First-principles data

compound & space group & functional & result \\
\hline
Ge1 Nb1 Ta1 & Fmmm & r²SCAN & E above hull 90 meV/atom; cohesion energy 6.47 eV atom⁻¹; density of states at the Fermi level 0.63 per eV per atom; unrenormalized Sommerfeld coefficient γ$_0$ 4.44 mJ/(mol K²); ρ$_{calc}$ 11.36 g/cm^3; SOC-corrected formation energy -0.387 eV atom⁻¹ \\
Bi2 La3 Te1 & Immm & r2SCAN+rVV10 & E above hull 0.0 meV/atom; cohesion energy 4.89 eV atom⁻¹; density of states at the Fermi level 0.36 per eV per atom; unrenormalized Sommerfeld coefficient γ$_0$ 5.16 mJ/(mol K²); ρ$_{calc}$ 7.51 g/cm^3; SOC-corrected formation energy -1.498 eV atom⁻¹ \\
Ge1 Ir3 Y2 & R$\bar{3}$m & r²SCAN & E above hull 52 meV/atom; cohesion energy 6.47 eV atom⁻¹; density of states at the Fermi level 0.59 per eV per atom; unrenormalized Sommerfeld coefficient γ$_0$ 8.28 mJ/(mol K²); ρ$_{calc}$ 12.86 g/cm^3; SOC-corrected formation energy -0.881 eV atom⁻¹ \\
Ca1 Nb1 O3 & Imma & r²SCAN & E above hull 81 meV/atom; cohesion energy 6.45 eV atom⁻¹; density of states at the Fermi level 0.32 per eV per atom; unrenormalized Sommerfeld coefficient γ$_0$ 3.80 mJ/(mol K²); ρ$_{calc}$ 4.87 g/cm^3 \\
In4 Ir1 Y5 & P4/mmm & r²SCAN & E above hull 34 meV/atom; cohesion energy 4.40 eV atom⁻¹; density of states at the Fermi level 0.45 per eV per atom; unrenormalized Sommerfeld coefficient γ$_0$ 10.6 mJ/(mol K²); ρ$_{calc}$ 7.23 g/cm^3; SOC-corrected formation energy -0.669 eV atom⁻¹ \\
Ca2 Ga4 In1 Zn3 & P$\bar{4}$m2 & r²SCAN & E above hull 29 meV/atom; cohesion energy 2.63 eV atom⁻¹; density of states at the Fermi level 0.28 per eV per atom; unrenormalized Sommerfeld coefficient γ$_0$ 6.5 mJ/(mol K²); ρ$_{calc}$ 5.63 g/cm^3 \\
Al6 Si1 Ti2 & C2/m & r²SCAN & E above hull 92 meV/atom; cohesion energy 4.25 eV atom⁻¹; density of states at the Fermi level 0.48 per eV per atom; unrenormalized Sommerfeld coefficient γ$_0$ 10.17 mJ/(mol K²); ρ$_{calc}$ 3.39 g/cm^3 \\
Ba1 Gd1 O3 & R$\bar{3}$c & r²SCAN & E above hull 122 meV/atom; cohesion energy 5.86 eV atom⁻¹; density of states at the Fermi level 0.28 per eV per atom; unrenormalized Sommerfeld coefficient γ$_0$ 3.25 mJ/(mol K²); ρ$_{calc}$ 6.80 g/cm^3 \\
Gd3 Hg1 In2 Mg3 & P$\bar{6}$2m & r²SCAN & E above hull 0.0 meV/atom; cohesion energy 2.99 eV atom⁻¹; density of states at the Fermi level 0.41 per eV per atom; unrenormalized Sommerfeld coefficient γ$_0$ 8.73 mJ/(mol K²); ρ$_{calc}$ 7.06 g/cm^3; SOC-corrected formation energy -0.513 eV atom⁻¹ \\
Co4 Zn9 & I$\bar{4}$3m & r²SCAN & E above hull 21 meV/atom; cohesion energy 2.52 eV atom⁻¹; density of states at the Fermi level 0.38 per eV per atom; unrenormalized Sommerfeld coefficient γ$_0$ 11.4 mJ/(mol K²); ρ$_{calc}$ 8.09 g/cm^3 \\
La1 Ni1 Ru1 Si2 & I$\bar{4}$m2 & r²SCAN & E above hull 36 meV/atom; cohesion energy 5.67 eV atom⁻¹; density of states at the Fermi level 0.45 per eV per atom; unrenormalized Sommerfeld coefficient γ$_0$ 5.25 mJ/(mol K²); ρ$_{calc}$ 6.91 g/cm^3 \\
Sc5GeSb2 & Pnma & r²SCAN & E above hull 0.0 meV/atom; cohesion energy 4.60 eV atom⁻¹; density of states at the Fermi level 0.76 per eV per atom; unrenormalized Sommerfeld coefficient γ$_0$ 14.40 mJ/(mol K²); ρ$_{calc}$ 5.04 g/cm^3; SOC-corrected formation energy -0.963 eV atom⁻¹ \\
Al5 Ru1 Sc1 & P4/mmm & r²SCAN & E above hull 41 meV/atom; cohesion energy 4.60 eV atom⁻¹; density of states at the Fermi level 0.35 per eV per atom; unrenormalized Sommerfeld coefficient γ$_0$ 5.74 mJ/(mol K²); ρ$_{calc}$ 3.93 g/cm^3 \\
Ga3 Ge1 Sr4 & Pmm2 & r²SCAN & E above hull 39 meV/atom; cohesion energy 3.00 eV atom⁻¹; density of states at the Fermi level 0.70 per eV per atom; unrenormalized Sommerfeld coefficient γ$_0$ 13.12 mJ/(mol K²); ρ$_{calc}$ 4.29 g/cm^3 \\
Fe1 Mn1 Pt3 & C2/c & r²SCAN & E above hull 54 meV/atom; cohesion energy 5.43 eV atom⁻¹; density of states at the Fermi level 0.52 per eV per atom; unrenormalized Sommerfeld coefficient γ$_0$ 6.10 mJ/(mol K²); ρ$_{calc}$ 15.83 g/cm^3; SOC-corrected formation energy -0.422 eV atom⁻¹ \\
Co1 Te5 Y6 & C2/m & r2SCAN+rVV10 & E above hull 0.0 meV/atom; cohesion energy 5.01 eV atom⁻¹; density of states at the Fermi level 0.21 per eV per atom; unrenormalized Sommerfeld coefficient γ$_0$ 5.9 mJ/(mol K²); ρ$_{calc}$ 5.95 g/cm^3; SOC-corrected formation energy -1.371 eV atom⁻¹ \\